Computed values

intermetallic YInSn$_{2}$ (P4/mmm) was studied in r2SCAN, where its volume equals 25.5 Å³ per atom.
A F substitutional on S (FS) in 2H-molybdenum disulfide (in the growth that favours it most) was studied in r2SCAN+rVV10 with HSE06 band edges, where its formation energy with Fermi level at valence band top (charge +1) equals 0.67 eV, its formation energy with Fermi level at valence band top (charge 0) equals 1.40 eV and its formation energy with Fermi level at valence band top (charge -1) equals 2.77 eV.
intermetallic Ti$_{4}$Ir$_{5}$Cu (P4/mmm) was studied in r2SCAN, where its field gradient Vzz (Cu) equals 1.90 ×10²¹ V/m², its field gradient's asymmetry (Cu) equals 0.00, its quadrupole coupling size (Cu) equals 10.1 MHz and its highest NQR line (Cu) equals 5.05 MHz.
Within r2SCAN with HSE06 band edges, interstitial S in MgAl2S4 (Pnma) (in the growth that favours it most) is found to have a formation energy with Fermi level at valence band top (charge -2) of 8.23 eV.